First-principles data

According to r2SCAN+rVV10, Ba2RhCuN (space group No. 123) has an E_f of -0.38 eV atom⁻¹. At the optB88-vdW level, HfFe4Cu (space group No. 216) (remark: doubtful: it includes the strain energy of another functional's geometry) shows an E_f of -0.10 eV atom⁻¹. According to r2SCAN, Pa2HfSiN2 (space group Pmmn) has an E_f of -1.44 eV atom⁻¹. At the r2SCAN+rVV10 level, Mo2SSeTe2 (space group No. 160) shows an E_f of -0.56 eV atom⁻¹.